Computed values

We ran r²SCAN+U on Mg2V3O8 in C2/m and found that its net magnetic moment μ is 0.00 μB/atom. We ran r2SCAN on hexagonal YMgSn in P-62m and found that its net magnetic moment μ is 0.28 μB/atom. When Mg3B2Te6 in R-3c is calculated with r2SCAN, the net magnetic moment μ is 0.00 μB/atom. When orthorhombic Fe14CoGa in Cmmm is calculated with WC, the net magnetic moment μ is 2.01 μB/atom.